DFT results

When tetragonal LaRhP in I4$_1$md is calculated with GGA-PBEsol, the calculated band gap is 0.00 eV. In the lab, LaRhP (I41md) shows a band gap of 0 eV (a metal, no gap).

When trigonal Bi$_2$SbSe$_3$(0001) surface in P$\bar{3}$m1 (top layer Se, then Bi, Se, Bi, Se and Sb) is calculated with r2SCAN+rVV10, the outer atoms move out from slab middle (Se) is -0.01 Å.

When tetragonal Ca$_2$PbSiN$_4$ in I$\bar{4}$2m is calculated with r²SCAN (remark: without scattering by electrons), the mean lattice thermal conductivity with one isotope of each element at 300 K by the Boltzmann equation in r2SCAN is 10.78 W/(m K).

When rhombohedral CuInO$_2$ (01$\bar{1}$2) on top of tetragonal TlInSe$_2$ (110) is calculated with r2SCAN+rVV10, the work of separation is 0.61 J/m², the shortest distance across is 2.86 Å and the interface dipole is 0.89 eV.

We ran r²SCAN on orthorhombic Tl$_2$Ca$_4$O$_6$(CO$_3$) in Imm2 and found that its nearest neighbours (C–O) is 1.28 Å, its nearest neighbours (Tl–O) is 2.11 Å and its nearest neighbours (Ca–O) is 2.32 Å.

When tetragonal CaAuAl$_6$ in P4/mmm is calculated with r²SCAN, the wavelength (dip in reflectance) is 650 nm and the reflectance (dip in reflectance) is 52 %.

When trigonal Cu$_2$Al$_3$ in P$\bar{3}$m1 (+2.4% shear strain between [11-20] and [0001]) is calculated with PET-OMat-S (machine-learned potential), the lowest optical phonon at the zone centre (negative if imaginary) is 117.3 cm⁻¹.

When P$_{Si}$ in tetragonal Cu$_3$Ga$_3$SiSe$_8$ in P$\bar{4}$ is calculated with r2SCAN with HSE06 band edges, the unpaired electrons (charge +1) is 0.00, the unpaired electrons (charge 0) is 1 and the unpaired electrons (charge -1) is 0.00.

When interstitial Fe in amorphous TiO2 (mean over sites) is calculated with HSE (remark: this method missed its lab check; a learned potential made the glass; only 1 of 6 sites gave a value), the vertical level above valence band (charge +1 to +2) is 2.27 eV and the vertical level below conduction band (charge +1 to +2) is 2.00 eV.

When monoclinic CaCo$_3$P$_2$ in C2/m is calculated with r²SCAN, the net moment is 0.40 μB/atom.

We ran r²SCAN on Li$_{Au}$ in tetragonal Au$_2$AgIn$_2$Sn in P$\bar{4}$m2 (1 in 8) and found that its lattice constant a is 4.650 Å, its lattice constant c is 6.372 Å, its mean distance from the doped site to its 8 nearest neighbours is 2.770 Å and its change in volume per atom is -0.877 %.

When trigonal LiSrRuF$_6$ in P312 is calculated with r²SCAN, the hole mass (along c) is 49 m_e.

When FeTiSbO6 in P42nm (at 300 K) is calculated with r2SCAN+U, the lattice thermal conductivity (a) is 14 W/(m K), the lattice thermal conductivity (b) is 14 W/(m K) and the lattice thermal conductivity (c) is 15 W/(m K).

When orthorhombic ZrF$_4$ in Ccce is calculated with r2SCAN+rVV10, the hole mass (along a) is 4.9 m_e, the hole mass (along c) is 5.6 m_e and the hole mass (along b) is 36 m_e.

We ran r2SCAN+U and HSE06 on monoclinic Gd$_5$V$_2$O$_{12}$ in C2 (remark: signs depend on the cell's orientation) and found that its piezoelectric strain coefficient (d34) is -2.4 pC/N and its piezoelectric strain coefficient (d36) is 1.2 pC/N.

When V$_{Te}^{×}$ (next to 2 Bi and 4 In) in tetragonal In$_3$BiTe$_4$ in I4/mmm (32-atom cell, from the pure elements) is calculated with vdW-DF2 (remark: doubtful: it includes the strain energy of another functional's geometry), the defect formation energy is 0.15 eV.

We ran r²SCAN on tetragonal SrY$_2$In$_2$ in P4/mbm and found that its net moment is 0.10 μB/atom.

When Pd4PtSn10 in R-3m is calculated with r²SCAN, the nearest neighbours (Pd–Sn) is 2.78 Å and the nearest neighbours (Pt–Sn) is 2.81 Å.

We ran r2SCAN+rVV10 with HSE06 band edges on cubic AlP (100) on a cubic CaO (100) substrate and found that its valence offset (film less substrate) is 2.16 eV and its conduction offset (film less substrate) is -0.883 eV.

When FeTi2O5 in Cmcm is calculated with r2SCAN+U shifted to the HSE06 gap, the refractive index at 589 nm (along a) is 2.40, the refractive index at 589 nm (along b) is 2.58 and the refractive index at 589 nm (along c) is 2.49.

When orthorhombic Ba$_4$MgSi$_2$N$_6$(001) surface in Fddd (top layer Ba, then Ba and 2 N) is calculated with r²SCAN (remark: The ionisation energy lies outside the usual range, so it may be wrong), the surface energy is 0.96 J/m2.

We ran r2SCAN with HSE06 band edges on Cr$_{Sn}$ in orthorhombic Sr$_2$SnO$_4$ in Cmce and found that its zero phonon line (hole capture at charge -1) is 2.49 eV, its relaxation energy (hole capture at charge -1) is 0.89 eV, its mean phonon energy (hole capture at charge -1) is 68 meV, its lower bound on the Huang Rhys factor (hole capture at charge -1) is 13.0, its classical barrier to nonradiative capture (hole capture at charge -1) is 0.72 eV and its emission peak if radiative (hole capture at charge -1) is 1.60 eV.

When Ba2AgIn2 in C2/m is calculated with r²SCAN, the elastic constant (C44) is 17.9 GPa, the elastic constant (C55) is 12.2 GPa, the elastic constant (C66) is 23.9 GPa, the elastic constant (C15) is 1.2 GPa, the elastic constant (C25) is 3.3 GPa and the elastic constant (C35) is -6.5 GPa.

We ran r²SCAN on tetragonal Nb$_4$GaSb$_2$ in I4/mcm and found that its plasma frequency is 2.40 eV, its rms Fermi velocity is 3.55 ×10⁵ m/s, its resistivity times mean free path is 34.4 ×10⁻¹⁶ Ω m², its lowest plasma frequency is 1.61 eV, its highest plasma frequency is 3.47 eV and its resistivity times mean free path along best axis is 18.4 ×10⁻¹⁶ Ω m².

We ran r²SCAN on Mg4AlSn in P4/mmm and found that its colour CIELAB (L*) is 81, its colour CIELAB (a*) is -4, its colour CIELAB (b*) is -9 and its colour CIELAB (C*) is 9.

We ran HSE on orthorhombic YIn$_3$AlN$_5$ in Imm2 (on the lattice of ScIn3AlN5) and found that its transverse speed of sound in a polycrystal is 2.739 km/s and its elastic Debye temperature is 380.9 K.

When trigonal ThGeI$_6$ in P$\bar{3}$1m is calculated with r2SCAN+rVV10, the hole mass (in the ab plane) is 2.6 m_e and the hole mass (along c) is 0.50 m_e.

When tetragonal KRbMg$_2$Sb$_2$ in P4mm is calculated with DD-r2SCANH, the calculated band gap is 2.26 eV.

When the 193Ir nuclear gamma resonance (NGR) spectrum of tetragonal Ir$_5$Sn$_6$Bi in I4mm is calculated with r²SCAN, the mean isomer shift against Ir metal is -0.81 mm/s.

When Mg$_{La}$ in monoclinic Ca$_2$LaNbO$_6$ in Pc is calculated with r2SCAN with HSE06 band edges, the zero phonon line (electron capture at charge 0) is 4.00 eV, the relaxation energy (electron capture at charge 0) is 1.53 eV, the mean phonon energy (electron capture at charge 0) is 46 meV, the lower bound on the Huang Rhys factor (electron capture at charge 0) is 33.3, the classical barrier to nonradiative capture (electron capture at charge 0) is 0.99 eV and the emission peak if radiative (electron capture at charge 0) is 2.47 eV.

When antifluorite Na$_2$Te (111) on top of orthorhombic CsS (010) is calculated with r2SCAN+rVV10, the work of separation is 0.233 J/m², the shortest distance across is 2.74 Å and the interface dipole is 0.00191 eV.

We ran r²SCAN on cubic CuCo$_5$Se$_8$ in F$\bar{4}$3m and found that its elastic constant (C11) is 152 GPa, its elastic constant (C12) is 68.4 GPa and its elastic constant (C44) is 44.2 GPa.